Calculated properties

orthorhombic Sc₃Cu₄Ge₄ (#71); r²SCAN; 3d orbital population per Sc atom (occupied states) 1.9; band center ε_3d − E_F of occupied Sc states -2.23 eV; 3d orbital population per Cu atom (occupied states) 9.7; band center ε_3d − E_F of occupied Cu states -3.64 eV; 4s orbital population per Ge atom (occupied states) 1.4; band center ε_4s − E_F of occupied Ge states -9.30 eV